Calculated properties

formula; space group; theory; result
L12 Ni3Ge; -; DFT-r2SCAN; "vib. entropy (50 K) 6.0 J/(mol K); vib. entropy (100 K) 30.8 J/(mol K); vib. entropy (200 K) 80.4 J/(mol K); vib. entropy (298 K) 115.6 J/(mol K); vib. entropy (600 K) 182.8 J/(mol K); vib. entropy (1000 K) 232.8 J/(mol K)"
NaCrPo2; P-3m1; r²SCAN+rVV10; "energy above the convex hull 0.0 meV atom⁻¹; energy of cohesion 2.94 eV/atom; Fermi-level density of states 0.12 per eV per atom; Sommerfeld parameter γ from the bare DOS at EF 1.16 mJ/(mol K²); ρ 7.22 g/cc; formation energy with SOC -0.419 eV/atom"